DFT-PBEsol run on BiCrO3 (R32) (remark: another spin order may be lower) finished: total spin moment per formula unit = 3.0 μB
DFT-PBEsol run on HfCrN2 (P3m1) (remark: not the ground state) finished: total spin moment per formula unit = 2.05 μB
DFT-r2SCAN run on Bi15Mg32PO72 (No. 143) finished: total spin moment per formula unit = 0.00 μB
MVS run on Mn4Fe3Al (No. 71) (remark: other calculations of this phase find no net moment) finished: total spin moment per formula unit = 17.86 μB
DFT-r2SCAN run on LuNiGa4 (Cmcm) finished: total spin moment per formula unit = 0.00 μB
PBE+U run on MgNi6O8 (P-1) (remark: another spin order may be lower) finished: total spin moment per formula unit = 6.0 μB
r2SCAN+rVV10 run on Tb3AlBr3 (No. 221) (remark: 4f moments left out) finished: total spin moment per formula unit = 0.00 μB
DFT-r2SCAN run on Tl3PS4 (No. 217) finished: total spin moment per formula unit = 0.00 μB